Formula	Space group	System	Theory	Remark	Result
Ba4O3	P-43m	chlorine-on-oxygen substitution	r²SCAN+rVV10 with HSE06 band edges	-	zero-phonon energy for hole capture at a centre of charge -1 0.29 eV; relaxation energy for hole capture in charge state -1 0.09 eV; free-to-bound emission peak (radiative hole capture, initial q = -1) 0.19 eV; free-to-bound emission linewidth at 300 K (hole capture in charge state -1) 0.16 eV
wurtzite zinc telluride	P6_3mc	oxygen-on-tellurium substitution	r²SCAN+rVV10 with HSE06 band edges	-	zero-phonon energy for hole capture at a centre of charge -1 1.75 eV; relaxation energy for hole capture in charge state -1 0.07 eV; free-to-bound emission peak (radiative hole capture, initial q = -1) 1.69 eV; free-to-bound emission linewidth at 300 K (hole capture in charge state -1) 0.14 eV
beta-dipotassium carbonate	-	native oxygen interstitial	r²SCAN with HSE06 band edges	-	zero-phonon energy for hole capture at a centre of charge -2 3.35 eV; relaxation energy for hole capture in charge state -2 1.17 eV; average phonon energy for hole capture in charge state -2 54 meV; Huang–Rhys factor S (lower bound, hole capture, q = -2) 21.5; classical nonradiative hole-trapping barrier (defect charge -2 before capture) 1.01 eV; free-to-bound emission peak (radiative hole capture, initial q = -2) 2.17 eV
Sr2TaN3	C2/c	carbon-on-nitrogen substitution, site 4e at 0 0.58 0.25	r²SCAN with HSE06 band edges	further charges may be stable	zero-phonon line (ZPL) for electron capture at q = 0 2.61 eV; dFC (electron capture, initial charge state 0) 0.38 eV; average phonon energy for electron capture in charge state 0 66 meV; lower-bound estimate of the Huang–Rhys parameter S for electron trapping in charge state 0 5.7; classical ΔEb for nonradiative electron capture at charge 0 3.33 eV; PL peak position for radiative electron capture by the 0 charge state 2.24 eV
rubidium lithium molybdate (RbLiMoO4)	Cc	native oxygen interstitial	r²SCAN with HSE06 band edges	-	zero-phonon energy for hole capture at a centre of charge -1 3.79 eV
Ba3Sc(CO3)F7	Cmcm	O vacancy, site 8g at 0.1 0.59 0.25	r²SCAN with HSE06 band edges	further charges may be stable	zero-phonon line (ZPL) for electron capture at q = +1 4.13 eV; dFC (electron capture, initial charge state +1) 2.10 eV; average phonon energy for electron capture in charge state +1 99 meV; lower-bound estimate of the Huang–Rhys parameter S for electron trapping in charge state +1 21.2; classical ΔEb for nonradiative electron capture at charge +1 0.49 eV; PL peak position for radiative electron capture by the +1 charge state 2.03 eV
Sr2LaGaO5	Fmmm	nitrogen-on-oxygen substitution, site 16m at 0 0.15 0.15	r²SCAN with HSE06 band edges	-	zero-phonon line (ZPL) for electron capture at q = 0 3.58 eV
RbOH·H2O	Cmc2_1	nitrogen-on-oxygen substitution, site 4a at 0 0.47 0.1	r²SCAN with HSE06 band edges	-	zero-phonon line (ZPL) for electron capture at q = 0 3.88 eV; dFC (electron capture, initial charge state 0) 2.62 eV; average phonon energy for electron capture in charge state 0 100 meV; lower-bound estimate of the Huang–Rhys parameter S for electron trapping in charge state 0 26.2; classical ΔEb for nonradiative electron capture at charge 0 0.15 eV; PL peak position for radiative electron capture by the 0 charge state 1.26 eV
Mg2(BO3)F	Pnma	beryllium-on-boron substitution	r²SCAN with HSE06 band edges	-	zero-phonon line (ZPL) for electron capture at q = 0 4.68 eV; dFC (electron capture, initial charge state 0) 1.36 eV; average phonon energy for electron capture in charge state 0 81 meV; lower-bound estimate of the Huang–Rhys parameter S for electron trapping in charge state 0 16.7; classical ΔEb for nonradiative electron capture at charge 0 2.04 eV; PL peak position for radiative electron capture by the 0 charge state 3.32 eV
SrBi2O6	P-31m	Sr on Bi's site	r²SCAN with HSE06 band edges	further charges may be stable	zero-phonon energy for hole capture at a centre of charge +2 1.51 eV; relaxation energy for hole capture in charge state +2 1.08 eV; average phonon energy for hole capture in charge state +2 32 meV; Huang–Rhys factor S (lower bound, hole capture, q = +2) 33.5; classical nonradiative hole-trapping barrier (defect charge +2 before capture) 0.04 eV
BaHfN2	P4/nmm	Al on Hf's site	r²SCAN with HSE06 band edges	-	zero-phonon line (ZPL) for electron capture at q = 0 1.57 eV; dFC (electron capture, initial charge state 0) 0.56 eV; average phonon energy for electron capture in charge state 0 45 meV; lower-bound estimate of the Huang–Rhys parameter S for electron trapping in charge state 0 12.4; classical ΔEb for nonradiative electron capture at charge 0 0.46 eV; PL peak position for radiative electron capture by the 0 charge state 1.02 eV
ScIn(BO3)2	R-3	indium monovacancy	r²SCAN with HSE06 band edges	further charges may be stable	zero-phonon line (ZPL) for electron capture at q = -2 3.75 eV; dFC (electron capture, initial charge state -2) 1.38 eV; average phonon energy for electron capture in charge state -2 89 meV; lower-bound estimate of the Huang–Rhys parameter S for electron trapping in charge state -2 15.5; classical ΔEb for nonradiative electron capture at charge -2 1.01 eV; PL peak position for radiative electron capture by the -2 charge state 2.36 eV
SnGe3O8	Immm	N on O's site, site 4j at 0.5 0 0.31	r²SCAN with HSE06 band edges	-	zero-phonon energy for hole capture at a centre of charge -1 2.28 eV; relaxation energy for hole capture in charge state -1 1.12 eV; average phonon energy for hole capture in charge state -1 58 meV; Huang–Rhys factor S (lower bound, hole capture, q = -1) 19.1; classical nonradiative hole-trapping barrier (defect charge -1 before capture) 0.30 eV; free-to-bound emission peak (radiative hole capture, initial q = -1) 1.16 eV
ordered Sr0.5Ca1.5Ge	Pmc2_1	calcium monovacancy, site 2b at 0.5 0.18 0.67	r²SCAN with HSE06 band edges	further charges may be stable	zero-phonon line (ZPL) for electron capture at q = +2 0.66 eV; dFC (electron capture, initial charge state +2) 0.44 eV; average phonon energy for electron capture in charge state +2 9 meV; lower-bound estimate of the Huang–Rhys parameter S for electron trapping in charge state +2 51.1; classical ΔEb for nonradiative electron capture at charge +2 0.03 eV
double perovskite Ba2CaTeO6	-	lithium-on-calcium substitution	r²SCAN with HSE06 band edges	further charges may be stable	zero-phonon line (ZPL) for electron capture at q = 0 4.42 eV; dFC (electron capture, initial charge state 0) 1.20 eV; average phonon energy for electron capture in charge state 0 52 meV; lower-bound estimate of the Huang–Rhys parameter S for electron trapping in charge state 0 23.2; classical ΔEb for nonradiative electron capture at charge 0 2.16 eV; PL peak position for radiative electron capture by the 0 charge state 3.22 eV
CaGe2O5	Pbam	native germanium interstitial	r²SCAN with HSE06 band edges	further charges may be stable	zero-phonon energy for hole capture at a centre of charge 0 3.28 eV; relaxation energy for hole capture in charge state 0 1.19 eV; average phonon energy for hole capture in charge state 0 62 meV; Huang–Rhys factor S (lower bound, hole capture, q = 0) 19.3; free-to-bound emission peak (radiative hole capture, initial q = 0) 2.09 eV
ZnGaAlO4	Imma	nitrogen-on-oxygen substitution, site 8i at 0.23 0.25 0.02	r²SCAN with HSE06 band edges	-	zero-phonon line (ZPL) for electron capture at q = 0 2.92 eV; dFC (electron capture, initial charge state 0) 1.07 eV; average phonon energy for electron capture in charge state 0 67 meV; lower-bound estimate of the Huang–Rhys parameter S for electron trapping in charge state 0 15.9; classical ΔEb for nonradiative electron capture at charge 0 0.81 eV; PL peak position for radiative electron capture by the 0 charge state 1.85 eV
CdAlSbTe	R3m	Sb vacancy	r²SCAN+rVV10 with HSE06 band edges	further charges may be stable	zero-phonon energy for hole capture at a centre of charge -2 1.06 eV; relaxation energy for hole capture in charge state -2 0.19 eV; average phonon energy for hole capture in charge state -2 26 meV; Huang–Rhys factor S (lower bound, hole capture, q = -2) 7.4; classical nonradiative hole-trapping barrier (defect charge -2 before capture) 1.01 eV; free-to-bound emission peak (radiative hole capture, initial q = -2) 0.87 eV
molybdenum(VI) oxide (MoO3)	Pna2_1	antimony-on-molybdenum substitution	r²SCAN with HSE06 band edges	-	zero-phonon line (ZPL) for electron capture at q = 0 2.00 eV; dFC (electron capture, initial charge state 0) 1.14 eV; average phonon energy for electron capture in charge state 0 50 meV; lower-bound estimate of the Huang–Rhys parameter S for electron trapping in charge state 0 22.5; classical ΔEb for nonradiative electron capture at charge 0 0.16 eV; PL peak position for radiative electron capture by the 0 charge state 0.86 eV
4BS (Pb5O4(SO4))	P2_1/c	manganese-on-lead substitution, site 4e at 0.38 0.06 0.62	r²SCAN with HSE06 band edges	further charges may be stable	zero-phonon line (ZPL) for electron capture at q = +1 2.22 eV; dFC (electron capture, initial charge state +1) 1.30 eV; average phonon energy for electron capture in charge state +1 59 meV; classical ΔEb for nonradiative electron capture at charge +1 0.16 eV; PL peak position for radiative electron capture by the +1 charge state 0.91 eV; PL FWHM (300 K, electron capture, initial charge +1) 0.72 eV
ordered Ga1.5Al0.5O3	R-3	aluminum monovacancy	r²SCAN with HSE06 band edges	-	zero-phonon line (ZPL) for electron capture at q = -2 2.70 eV; dFC (electron capture, initial charge state -2) 1.27 eV; average phonon energy for electron capture in charge state -2 62 meV; lower-bound estimate of the Huang–Rhys parameter S for electron trapping in charge state -2 20.5; classical ΔEb for nonradiative electron capture at charge -2 0.40 eV; PL peak position for radiative electron capture by the -2 charge state 1.43 eV
CsTbZnSe3	Cmcm	selenium monovacancy, site 8f at 0 0.38 0.56	r²SCAN+rVV10 with HSE06 band edges	further charges may be stable	zero-phonon line (ZPL) for electron capture at q = +1 1.76 eV; dFC (electron capture, initial charge state +1) 0.77 eV; average phonon energy for electron capture in charge state +1 16 meV; lower-bound estimate of the Huang–Rhys parameter S for electron trapping in charge state +1 47.4; classical ΔEb for nonradiative electron capture at charge +1 0.32 eV; PL peak position for radiative electron capture by the +1 charge state 0.99 eV
2H-WSe2	P63/mmc	Cu on W's site	HSE06	-	zero-phonon line (ZPL) for electron capture at q = 0 0.83 eV; dFC (electron capture, initial charge state 0) 0.07 eV; PL peak position for radiative electron capture by the 0 charge state 0.77 eV; PL FWHM (300 K, electron capture, initial charge 0) 0.14 eV
SrMg3SiN4	I4_1/a	phosphorus-on-silicon substitution	r²SCAN with HSE06 band edges	-	zero-phonon energy for hole capture at a centre of charge 0 3.42 eV; relaxation energy for hole capture in charge state 0 1.01 eV; average phonon energy for hole capture in charge state 0 62 meV; Huang–Rhys factor S (lower bound, hole capture, q = 0) 16.3; free-to-bound emission peak (radiative hole capture, initial q = 0) 2.41 eV
sapphire (aluminum oxide)	-	molybdenum-on-aluminum substitution	HSE06	-	zero-phonon line (ZPL) for electron capture at q = +1 4.66 eV; dFC (electron capture, initial charge state +1) 1.12 eV; average phonon energy for electron capture in charge state +1 99 meV; lower-bound estimate of the Huang–Rhys parameter S for electron trapping in charge state +1 11.4; classical ΔEb for nonradiative electron capture at charge +1 2.79 eV; PL peak position for radiative electron capture by the +1 charge state 3.54 eV
Sm(SeO3)Cl	Pnma	zirconium-on-samarium substitution	r²SCAN with HSE06 band edges	further charges may be stable	zero-phonon energy for hole capture at a centre of charge -1 3.83 eV; relaxation energy for hole capture in charge state -1 1.21 eV; average phonon energy for hole capture in charge state -1 60 meV; classical nonradiative hole-trapping barrier (defect charge -1 before capture) 1.41 eV; free-to-bound emission peak (radiative hole capture, initial q = -1) 2.62 eV; free-to-bound emission linewidth at 300 K (hole capture in charge state -1) 0.70 eV
rutile germania	P4_2/mnm	native germanium interstitial	r²SCAN with HSE06 band edges	further charges may be stable	zero-phonon energy for hole capture at a centre of charge +2 2.01 eV; relaxation energy for hole capture in charge state +2 1.28 eV; average phonon energy for hole capture in charge state +2 71 meV; Huang–Rhys factor S (lower bound, hole capture, q = +2) 18.1
brownmillerite barium indate	-	antisite barium on the indium sublattice, site 4b at 0.25 0.56 0.03	r²SCAN with HSE06 band edges	further charges may be stable	zero-phonon line (ZPL) for electron capture at q = 0 1.27 eV; dFC (electron capture, initial charge state 0) 0.94 eV; average phonon energy for electron capture in charge state 0 44 meV; classical ΔEb for nonradiative electron capture at charge 0 0.03 eV
InGa7As8	F-43m	O on As's site, site 16e at 0.13 0.13 0.13	r²SCAN with HSE06 band edges	-	zero-phonon energy for hole capture at a centre of charge -1 0.61 eV; relaxation energy for hole capture in charge state -1 0.35 eV; average phonon energy for hole capture in charge state -1 14 meV; Huang–Rhys factor S (lower bound, hole capture, q = -1) 24.1; classical nonradiative hole-trapping barrier (defect charge -1 before capture) 0.05 eV